Simulation summary

Compound; Space group; Method; Remark; Formation energy from the elements [eV atom⁻¹]; measured
ReMn2; P63/mmc; DFT (r2SCAN); -; 0.05; -
ZrNi5Zn7; Imm2; DFT (r2SCAN); -; -0.26; -
rhombohedral Al2Ni3In; R-3m, #166; DFT-LDA; -; -0.15; -
Hf3V2Ge3; P63/mcm; DFT (r2SCAN); -; -0.71; -
trigonal Mn2Au2O5; P-3m1, #164; r2SCAN+U; -; -1.22; -
filled skutterudite CaFe4Sb12; -; HSE06, corrected for spin-orbit coupling; -; -0.04; -
tetragonal HfZrZnGa; I-4m2, #119; hybrid DFT (HSE06); -; -0.37; -
lawrencite (ferrous chloride); R-3m, #166; HSE06+D3; D3 may have made this false; -1.43; formation enthalpy = -341.8 kJ/mol, or -1.181 eV/atom (lawrencite, 298 K)
Mg3Sc4Ru; P4/mmm; DFT (r2SCAN); -; -0.24; -
rhombohedral Bi2IrTe5; R-3m, #166; r2SCAN+rVV10; -; -0.23; -
tetragonal VS2 (vanadium disulfide); I-4m2, #119; DFT (r2SCAN); -; -0.99; -
rhombohedral RaPbF6; R-3, #148; DFT (r2SCAN); -; -2.95; -